Calculated properties

According to r2SCAN, the (001) surface of Ga8SiO14 [Pmc21] (remark: perhaps lowered by a distortion) has a surface energy σ of 1.11 J m-2.
According to vdW-DF2, a (100) slab of W2RuSe4 [P-1] (film thickness 13.1 Å) (remark: doubtful: it includes the strain energy of another functional's geometry) has a surface energy σ of 0.31 J m-2.
According to r2SCAN, a (101) slab of SmPtGe [Pnma] has a surface energy σ of 1.07 J m-2.
At the r2SCAN level, a (105) slab of Cm6NiSb2 [Immm] shows a surface energy σ of 0.88 J m-2.